Formula & Symmetry & System & Functional & Result \\
\hline
Sr6Ge & P-31m & - & DFT (r2SCAN) & calculated band gap 0.0 eV \\
rhombohedral Cu2MgO4 & R3m & - & DFT (r2SCAN) & net moment 0.0 μB/atom \\
monoclinic RaSr2Mn2Si4O14 & C2 & - & r2SCAN+U & field gradient Vzz (Ra) 21.8 ×10²¹ V/m²; field gradient's asymmetry (Ra) 0.67; field gradient Vzz (Sr) -6.27 ×10²¹ V/m²; field gradient's asymmetry (Sr) 0.40; quadrupole coupling size (Sr) 46.3 MHz; highest NQR line (Sr) 7.61 MHz \\
orthorhombic Ta5Al & Cmmm & - & MS-PBEl & density of states within about 0.4 eV of the Fermi level 0.928 states/eV per atom \\
Sm4N2S3 & C2/m & electrons & r2SCAN + SOC & Seebeck coefficient at 900 K (doping 1e+18 per cm³) -677 μV/K; Seebeck coefficient at 900 K (doping 1e+19 per cm³) -479 μV/K; Seebeck coefficient at 900 K (doping 1e+20 per cm³) -280 μV/K; Seebeck coefficient at 900 K (doping 1e+21 per cm³) -85 μV/K \\
orthorhombic La5SbSe4 & Immm & - & r2SCAN+rVV10 & nearest neighbours (La–Se) 3.04 Å; nearest neighbours (La–Sb) 3.09 Å \\
tetragonal ZrPd7As2 & I4/mmm & - & DFT (r2SCAN) & absorption of a small sphere in water (400 to 700 nm) 15 μm²/μm³; absorption of a small sphere in water (700 to 1350 nm) 4.4 μm²/μm³ \\
tetragonal ScInAl2N4 & P4/mmm & - & DFT-PBEsol & lowest optical phonon at the zone centre (negative if imaginary) 74.48 cm⁻¹ \\
monoclinic Ca4Ir8As7 & P2_1/m & - & DFT (r2SCAN) & resistivity times mean free path along worst axis 76.8 ×10⁻¹⁶ Ω m² \\
tetragonal La2NiGa7 & I4_1md & - & DFT (r2SCAN) & permittivity at 633 nm (ε1) 0.05; permittivity at 633 nm (ε2) 25 \\
LaRhB & Pnma & - & DFT (r2SCAN) & energy of formation -0.5 eV/atom \\
orthorhombic MnGeO4 & Cmmm & - & r2SCAN+U and HSE06 & strongest infrared line 519 cm-1; strongest infrared line's intensity 2508 km/mol; total infrared intensity 6896 km/mol; highest polar longitudinal frequency 826 cm-1 \\
rhombohedral Li3Cr3GeO8 & R-3m & - & r2SCAN+U & energy above hull 22 meV/atom; density 4.45 g/cm³ \\
cubic NbRu2Al & Fm-3m & +1.5% biaxial strain in the (001) plane, other dimensions held & rev-vdW-DF2 & density of states within about 0.2 eV of the Fermi level 0.069 states/eV per atom; energy relative to the unstrained cell 11.12 meV/atom; mean in-plane stress, positive in tension 7.850 GPa \\
monoclinic BaCoPaO5 & C2/c & - & r2SCAN+U & energy above hull 92 meV/atom; density 6.34 g/cm³; formation energy with spin-orbit coupling -2.915 eV/atom \\
tetragonal Ta4GeSi & P4/mcc & - & DFT (r2SCAN) & states at Fermi level with spin-orbit coupling 0.41 per eV per atom \\